Calculated properties

Zr2Si3C4Ge [I-4m2]; MACE-MPA-0 (machine-learned potential); unit cell volume 285.6 Å³; number of formula units Z 2
MoIrB [P6₃mc, no. 186]; DFT (r2SCAN); unit cell volume (Z = 2) 73.44 Å³; volume per atom 12.24 Å³
Ag₁₂Al₅In [P6̄2m, no. 189]; DFT-PBEsol; unit cell volume 296.8 Å³; number of atoms in the cell 18
Ag₉Al₅In [R3, no. 146]; DFT (r2SCAN); unit cell volume (hexagonal axes, Z = 3) 834.7 Å³; volume per atom 18.55 Å³
Zr6SnBi2 [P-62m]; DFT (r2SCAN); unit cell volume (9 atoms) 213.4 Å³
Ga₂AlP₂As [P3m1, no. 156]; MACE-MPA-0 (machine-learned potential); unit cell volume 130.0 Å³; number of formula units Z 1; volume per atom 21.66 Å³
MoReO₄Cl₂ [P2₁/m, no. 11]; r²SCAN+rVV10; unit cell volume 335.4 Å³; number of formula units Z 2
TiMoAl₆ [C2/m, no. 12]; EAM (force field) (remark: doubtful: it relaxed to a cell whose proportions differ from the given one's by over 8%); unit cell volume (16 atoms) 272.1 Å³; volume per atom 17.00 Å³